DFT results

| compound | symmetry | theory | unit-cell volume [Å³] | number of formula units Z |
|---|---|---|---|---|
| monoclinic Y2ScPt6Pd3 | C2/m, monoclinic | BEEF-vdW | 417.4 | 2 |